First-principles data

With SCAN, we obtain for La<sub>2</sub>Zr<sub>2</sub>O<sub>7</sub> pyrochlore (biaxial ε<sub>∥</sub> = -2%, (001) plane) a computed lowest direct bandgap of 4.449 eV.
Calculations on LaScCu2O4 (P-3m1) with SevenNet-l3i5+D3(BJ) (machine-learned potential) yield a formation enthalpy of -2.23 eV atom⁻¹.
With r2SCAN+SOC, we obtain for electrons in BaW2TeO9 (P21) a maximum power factor divided by relaxation time at 300 K of 14 ×10¹⁰ W/(m K² s), a maximum power factor divided by relaxation time at 600 K of 18 ×10¹⁰ W/(m K² s) and a maximum power factor divided by relaxation time at 900 K of 16 ×10¹⁰ W/(m K² s).
Calculations on AgCrP<sub>2</sub>Se<sub>6</sub> (C2, monoclinic) with r2SCAN+rVV10 shifted to the HSE06 gap yield a computed offset of the absorption onset above the band gap of 0.25 eV, an absorption threshold for vertical transitions at α = 10 μm⁻¹ of 1.85 eV, an α<sub>dir</sub>(589 nm) of 15 per μm and a η<sub>max</sub> of an ideal 0.5 μm thick solar cell (direct transitions only) of 24.6 %.
With DFT (PBEsol), we obtain for a (010) slab of InGaTe<sub>3</sub> (indium gallium telluride) (Cc, monoclinic) a surface ionization potential (IP) of 4.95 eV.
Calculations on Sr<sub>2</sub>SiS<sub>8</sub>O<sub>28</sub> (P2<sub>1</sub>/c, monoclinic) with hybrid DFT (HSE06) yield a computed smallest direct gap of 7.20 eV and a computed E<sub>g</sub> (with SOC) of 7.20 eV.
Calculations on BaAl2Te4 (I422) with r2SCAN+rVV10 yield a shear modulus of 16.9 GPa, a Young's modulus (Y) of 42.0 GPa, a Poisson coefficient of 0.24, a density of 4.74 g/cc, an inverse volume compressibility of 26.4 GPa and an A<sub>U</sub> of 0.37.
With r2SCAN with HSE06 band edges, we obtain for interstitial Zr (Zr<sub>i</sub>) in orthorhombic-I ZrO<sub>2</sub> (Pbca, orthorhombic) (under the most favorable growth conditions for the defect) (remark: further charges may be stable) a formation energy at the VBM for charge state +5 of -9.98 eV, a formation energy at the VBM for charge state +4 of -9.40 eV, a formation energy at the VBM for charge state +3 of -5.95 eV, a formation energy at the VBM for charge state +1 of 1.56 eV and a formation energy at the VBM for charge state 0 of 5.49 eV.
Calculations on LaRhGe<sub>3</sub> (lanthanum rhodium germanide) (I4mm, tetragonal) (lattice fixed to that of LaCoGe<sub>3</sub>) with hybrid DFT (HSE06) yield a minimum optical phonon frequency ω<sub>min</sub> at the Γ point (imaginary modes negative) of 117.6 cm⁻¹.
Calculations on NaScSSe (R3m, rhombohedral) with HSE06+BSE yield a lowest direct exciton binding energy of 0.481 eV.
Calculations on Pt<sub>2</sub>In<sub>2</sub>O<sub>7</sub> (platinum indium oxide) (Fd-3m, cubic) with DFT (r2SCAN) yield a nearest-neighbour bond length d(Pt–O) of 1.99 Å and a nearest-neighbour bond length d(In–O) of 2.16 Å.
Calculations on substitutional Si on the Ga site (SiGa) in ordered Sc<sub>0.25</sub>Ga<sub>0.75</sub>N (Cm, monoclinic) (Wyck. 2a, frac. coords. 0.5 0 0.49) with r2SCAN with HSE06 band edges (remark: further charges may be stable) yield a (+1/0) CTL above the VBM of 3.36 eV and a (+1/0) CTL below the CBM of 0.02 eV.
Calculations on substitutional Ta on the Nb site (TaNb) (site 2 of 2) in Zr<sub>3</sub>Nb<sub>2</sub>MoN<sub>6</sub> (zirconium niobium molybdenum nitride) (P3m1, trigonal) (1 out of 8) with optPBE-vdW yield a near-Fermi-level density of states (DOS, window half-width ≈ 0.4 eV) of 0.408 states/eV per atom.
Calculations on Zr<sub>3</sub>SnO<sub>8</sub> (zirconium tin oxide) (P2, monoclinic) with DFT (r2SCAN) yield a total magnetic moment per atom of 0.00 μ_B/atom.
Calculations on DySF (P4/nmm, tetragonal) with r2SCAN+rVV10 yield a density of 7.45 g/cc and an energy above the convex hull of competing phases of -38 meV/atom. Experimentally, DySF (P4/nmm) has a density of 7.31 g/cm³ (tetragonal PbFCl type, X-ray density).
Calculations on PaSe<sub>2</sub>I<sub>2</sub> (C2/m, monoclinic) with r2SCAN+rVV10 yield a principal EFG component V<sub>zz</sub> at the I site of -16.7 ×10²¹ V/m², an I quadrupolar asymmetry parameter η<sub>Q</sub> of 0.71, a magnitude of C<sub>Q</sub>(I) of 278 MHz and a highest I NQR frequency of 77.0 MHz.
With hybrid DFT (HSE06), we obtain for Zn6SeSTe4 (I222) an average volume per atom of 23.8 Å³ per atom.
With r2SCAN+SOC, we obtain for TiMn<sub>2</sub>B<sub>4</sub> (titanium manganese boride) (Immm, orthorhombic) a magnetocrystalline anisotropy energy per unit volume of 0.63 MJ/m³, a magnetic anisotropy energy (MAE) of 0.12 meV per magnetic atom, a μ₀H_K of 1.7 T, a magnetic hardness parameter κ of 0.98, an upper limit of the energy product of 163 kJ/m³ and a magnetic polarization J (spin only) of 0.91 T.
With hybrid DFT (HSE06), we obtain for Cd<sub>2</sub>MnTe<sub>3</sub> (cadmium manganese telluride) (P3m1, trigonal) a computed energy gap of 2.01 eV.
With DFT (r2SCAN), we obtain for intermetallic Ni<sub>5</sub>AuAl<sub>6</sub> (Cmmm, orthorhombic) a resistivity × MFP, worst axis of 9.05 ×10⁻¹⁶ Ω m².
Calculations on intermetallic MnRh<sub>4</sub>Ga<sub>3</sub> (Pmmm, orthorhombic) with DFT (r2SCAN) yield an absorption cross section per particle volume (C<sub>abs</sub>/V) for a small sphere immersed in water, 400 to 700 nm of 14 μm²/μm³ and an absorption cross section per particle volume (C<sub>abs</sub>/V) for a small sphere immersed in water, 700 to 1350 nm of 5.7 μm²/μm³.
With MACE-MPA-0 (machine-learned potential), we obtain for intermetallic Ti<sub>3</sub>Ru (P4/mmm, tetragonal) a relative total energy (Immm phase taken as zero) of 44.62 meV/atom.
With r2SCAN+U, we obtain for a (100) slab of BaCoF<sub>4</sub> (barium cobalt fluoride) (Cc, monoclinic) (BaCoF<sub>4</sub>-terminated, with BaCoF<sub>4</sub> beneath, from the bulk band edges) a surface ionization potential (IP) of 5.22 eV.
Calculations on intermetallic Y<sub>2</sub>Rh<sub>5</sub>Zn<sub>2</sub>Ga (P4/mbm, tetragonal) with DFT (r2SCAN) yield a principal EFG component V<sub>zz</sub> at the Y site of -4.66 ×10²¹ V/m², an Y quadrupolar asymmetry parameter η<sub>Q</sub> of 0.54, a principal EFG component V<sub>zz</sub> at the Zn site of -4.02 ×10²¹ V/m², a Zn quadrupolar asymmetry parameter η<sub>Q</sub> of 0.56, a magnitude of C<sub>Q</sub>(Zn) of 11.9 MHz and a highest Zn NQR frequency of 3.38 MHz.
With rVV10, we obtain for C<sub>2</sub>Cl<sub>4</sub>N<sub>3</sub>P (Cmcm, orthorhombic) (biaxial ε<sub>∥</sub> = +1%, (001) plane) an average volume per atom of 19.4 Å³ per atom.
Calculations on ScGaO<sub>3</sub> (scandium gallium oxide) (P6<sub>3</sub>/mmc, hexagonal) with DFT (r2SCAN) (remark: has imaginary modes) yield a lowest phonon frequency ω<sub>min</sub> (imaginary shown as negative) of -108 cm⁻¹, a phonon cutoff frequency of 720 cm⁻¹ and a maximum ω<sub>LO</sub>(Γ) of 720 cm⁻¹.
With DFT (r2SCAN), we obtain for intermetallic ScRhAu<sub>2</sub> (P4/mmm, tetragonal) (remark: metallic, and in good metals electrons carry most of the heat) an electron thermal conductivity k<sub>e</sub> at 300 K (WF law) of 46 W m⁻¹ K⁻¹, a K/μ of 2.66, a compressional wave velocity of 4.28 km/s, a S-wave velocity V<sub>S</sub> of 2.14 km/s, an average speed of sound of 2.40 km/s, a T<sub>Debye</sub> of 281 K and a κ<sub>min</sub> of 0.73 W m⁻¹ K⁻¹.
With r2SCAN+rVV10, we obtain for KHfCl<sub>14</sub> (potassium hafnium chloride) (P1, triclinic) a cohesive energy with SOC of 2.57 eV atom⁻¹.
With DFT (r2SCAN), we obtain for ZnRuTeO6 (P42nm) a principal EFG component V<sub>zz</sub> at the Zn site of 1.97 ×10²¹ V/m², a Zn quadrupolar asymmetry parameter η<sub>Q</sub> of 0.59, a magnitude of C<sub>Q</sub>(Zn) of 5.82 MHz, a highest Zn NQR frequency of 1.65 MHz, a principal EFG component V<sub>zz</sub> at the Ru site of 17.1 ×10²¹ V/m² and a Ru quadrupolar asymmetry parameter η<sub>Q</sub> of 0.06.
Calculations on Pr2SiO4Te (Pbcm) (at 300 K) with DFT (r2SCAN) yield a cubic anharmonicity of the forces at classical thermal amplitudes as a percentage of the harmonic term of 15, a four-phonon scattering as a percentage of all scattering of heat-carrying phonons of 9 and a coherence contribution to lattice thermal conductivity in percent of 8.
With hybrid DFT (HSE06), we obtain for Li as an interstitial at the interface of Ge on Si(111) (1.95×10¹⁴ per cm²) a segregation energy from bulk Si of 0.05 eV, a segregation energy from bulk Ge of -0.10 eV and a partitioning energy (bulk Ge minus bulk Si) of 0.15 eV.
Calculations on intermetallic BaPtZn<sub>3</sub> (Cmc2<sub>1</sub>, orthorhombic) with N12 yield a near-Fermi-level density of states (DOS, window half-width ≈ 0.2 eV) of 0.544 states/eV per atom.